LDA run on tetragonal Y-Pd-Ga compound YPdGa6 (P4/mmm) (remark: doubtful) finished: density of states N(E) averaged over approximately E_F ± 0.2 eV = 0.274 states/eV per atom
PBEsol run on tetragonal La-Y-Au compound LaY4Au (P4/mmm) finished: density of states N(E) averaged over approximately E_F ± 0.2 eV = 1.478 states/eV per atom, G_H = 23.61 GPa, Hill Young's modulus E_H = 60.59 GPa, elastic modulus C11 = 88.52 GPa, elastic modulus C12 = 26.85 GPa, elastic modulus C13 = 37.36 GPa